First-principles data

Compound & Space group & System & Method & Frequency at 50% cumulative lattice thermal conductivity for 100 nm grains [cm⁻¹] & Frequency at 90% cumulative lattice thermal conductivity for 100 nm grains [cm⁻¹] \\
\hline
ordered Sr$_{0.5}$Ca$_{0.5}$SnO$_3$ & #26 & at T = 600 K & r2SCAN meta-GGA & 77 & 386 \\
MnZrSe$_4$ & #12 & at T = 600 K & r2SCAN+rVV10 & 46 & 120 \\
Mg$_2$Te$_2$O$_7$ & #8 & at T = 300 K & r2SCAN meta-GGA & 70 & 308 \\
Sr$_3$FeN$_3$ & #63 & at T = 300 K & r2SCAN meta-GGA & 69 & 163 \\
ZnCoON & #129 & at T = 300 K & r2SCAN meta-GGA & 123 & 311 \\
Ag$_2$MnCr$_2$S$_6$ & #12 & at T = 600 K & r2SCAN meta-GGA & 109 & 201 \\
Fr$_2$Ti$_2$O$_5$ & #12 & at T = 600 K & r2SCAN+U & 95 & 550 \\
CsTe$_2$O$_6$ & #166 & at T = 600 K & r2SCAN meta-GGA & 81 & 444 \\